Computed values

FeCo<sub>2</sub>Ni (I-4m2, no. 119), biaxial ε<sub>∥</sub> = +0.8%, (001) plane | SevenNet-0 (machine-learned potential) | strain-induced change in total energy 0.543 meV/atom | half-trace of the in-plane stress tensor (compression negative) 1.024 GPa